1. tetragonal Sc4TiGa5 (P4/mmm): r2SCAN (remark: elastically unstable) elastic constant C11 92.5 GPa, elastic constant C12 97.7 GPa, elastic constant C13 74.0 GPa, elastic constant C33 112 GPa, elastic constant C44 71.5 GPa, elastic constant C66 76.3 GPa
2. triclinic HfTiZr2S2Se6 (P1): rVV10 (remark: doubtful: the gap is so narrow that the bands may be inverted) hole effective mass (harmonic mean over directions) 0.428 m0
3. rhombohedral C12H24N3O12Sm (R3): r²SCAN+rVV10 hole effective mass mh* in the (001) plane 29 m0, hole eff. mass (c direction) 7.9 m0
4. orthorhombic InGaB2N4 (Amm2), [010] axis strained uniaxially by +2.4%: r2SCAN volume 9 A^3/atom
5. tetragonal Nb5RuPt4 (P4/mmm): r2SCAN calculated bandgap energy 0.0 eV
6. tetragonal MgTiIrIn (P4mm): r2SCAN PDOS(EF) of titanium 3d orbitals per eV per atom of Ti 0.30, PDOS(EF) of iridium 5d orbitals per eV per atom of Ir 0.060, PDOS(EF) of indium 5s orbitals per eV per atom of In 0.003, PDOS(EF) of indium 5p orbitals per eV per atom of In 0.10
7. rhombohedral Au3SbS3 (R3c): r2SCAN mean Au on-site force constant 115 N/m, mean Sb on-site force constant 118 N/m, mean S on-site force constant 163 N/m
8. TiWRh3Co3 (P-4m2), neutral W-on-Rh antisite (next to 4 Co, 4 Rh and 4 Ti), 32-atom cell: r2SCAN mean outward displacement of first-shell atoms from the defect site 0.016 angstrom, maximum host-atom displacement Δr_max 0.067 angstrom